Compound  Symmetry  Functional  Result
Li2AgAsS4  I-42m  r²SCAN  in-plane electron effective mass m*ab 0.63 m0; me* along c 1.4 m0
Cd₂B₂O₅  P1̄  r²SCAN  electron effective mass at 14° from the normal to the bc plane 0.42 m0; electron effective mass at 15° from the normal to the ab plane 0.44 m0; electron effective mass at 3° from the b axis 0.48 m0
BaZn₂(AsO₄)₂  R3̄  r²SCAN  in-plane electron effective mass m*ab 0.36 m0; me* along c 0.49 m0
C₁₁H₁₈Cl₃N₃O₃  Pc  r2SCAN+rVV10  electron mass parallel to the a-axis 5.3 m0; me* along b 36 m0
K₂OsI₂Cl₄  C2/m  r2SCAN+rVV10  electron effective mass at 20° from the normal to the ab plane 0.81 m0; me* along b 3.2 m0
Fe2Te4O11  P21/c  r2SCAN+U  me* along b 29 m0
Rb₃AgTe₂  R3̄c  r2SCAN+rVV10  in-plane electron effective mass m*ab 0.45 m0; me* along c 0.22 m0
C₆H₁₂CaN₄O₉S₂  P1̄  r2SCAN+rVV10  electron mass parallel to the a-axis 2.5 m0; me* along c 15 m0
Cs₃RbMg₂Cl₈  P3̄m1  r2SCAN+rVV10  in-plane electron effective mass m*ab 0.44 m0; me* along c 0.46 m0
RbNaSb₂O₄  C2  r²SCAN  me* along b 0.65 m0; electron effective mass along a direction 3° from [001] 0.68 m0; electron effective mass at 3° from the normal to the bc plane 0.97 m0
RbCuMnS₂  I4̄m2  r²SCAN  in-plane electron effective mass m*ab 0.74 m0; me* along c 1.7 m0
NiRe₂O₈·4H₂O  P1̄  r2SCAN+U+rVV10  electron effective mass at 2° from [11̄1̄] 1.5 m0; electron effective mass at 15° from [111̄] 9.1 m0; electron effective mass at 15° from [11̄1] 34 m0
Rb₂K₂ZnSb₂  R3̄m  r2SCAN+rVV10  in-plane electron effective mass m*ab 0.28 m0; me* along c 0.23 m0
LaCrPuO₆  P3̄1c  r²SCAN  in-plane electron effective mass m*ab 33 m0; me* along c 35 m0
TlV₅Se₈  Cm  r²SCAN  electron effective mass along a direction 23° from [001] 1.9 m0; electron effective mass at 10° from [101] 2.3 m0; me* along b 5.9 m0
Sr₂HCl₂F  P4̄m2  r²SCAN  in-plane electron effective mass m*ab 0.48 m0; me* along c 0.79 m0